First-principles data

| compound | space group | method | remark | energy of formation [eV per atom] | observed |
|---|---|---|---|---|---|
| Sc6AlGaO | F-43m, cubic | r²SCAN | - | -1.02 | - |
| Hf2Zr3Rh | R-3m, rhombohedral | SevenNet-l3i5 (machine-learned potential) | - | -0.15 | - |
| AlCl3 | R-3, rhombohedral | r2SCAN+rVV10 | - | -1.86 | AlCl3 (monoclinic, D0_15 type, C2/m): formation enthalpy -705.5 kJ/mol (298 K) |
| V4OF11 | C2 | r2SCAN+U | - | -3.11 | - |
| Zn3Sn3Se5Te | C2/m, monoclinic | SCAN+rVV10 | doubtful: it includes the strain energy of another functional's geometry | -0.29 | - |
| C6H4Br2O2Te | Pc, monoclinic | MS0 | doubtful: it includes the strain energy of another functional's geometry | -0.11 | - |
| Y3ThP4 | Cmmm, orthorhombic | r²SCAN | - | -1.85 | - |
| Ca7Ga3N2 | Cmmm | r2SCAN+rVV10 | - | -0.73 | - |
| RbK3Zn4Br12 | R32, rhombohedral | r2SCAN+rVV10 | - | -1.30 | - |
| BaCu4Se3 | P4/mmm, tetragonal | r²SCAN | - | -0.65 | - |
| SrZnO2 | P3121 | HSE | - | -2.14 | - |
| Fe6CuInN2 | Fm-3m, cubic | r²SCAN | - | 0.03 | - |
| Sc2ZrRu5B2 | P4/mbm, tetragonal | r²SCAN | - | -0.59 | - |
| Ti3HfC4 | Cmmm, orthorhombic | OFR2 | doubtful: it includes the strain energy of another functional's geometry | -1.03 | - |
| KSrMg2Sn2 | P4/nmm, tetragonal | r2SCAN+rVV10 | - | -0.49 | - |
| BaAgBi | P63/mmc, hexagonal | r2SCAN+rVV10 | - | -0.79 | - |
| K6Ge2O7 | P21/c, monoclinic | r²SCAN | - | -1.88 | - |
| Cu2CdSnSe3S | Cm, monoclinic | r²SCAN | - | -0.47 | - |
| La3Au3Bi2AsH3 | R3 | r²SCAN | - | -0.78 | - |
| Ce3Pd4Si4 | Immm, orthorhombic | r²SCAN | - | -0.95 | - |
| Re3C | R-3m, rhombohedral | r²SCAN | - | 0.36 | - |
| Ta15C14 | Immm, orthorhombic | r²SCAN | - | -0.69 | - |
| AlAsO4 | I-4 | r²SCAN | - | -2.16 | AlAsO4 (P3121): formation enthalpy -2.4721 eV/atom (298.15 K) |
| Ti3Nb2Rh2 | I4/mmm, tetragonal | r²SCAN | - | -0.50 | - |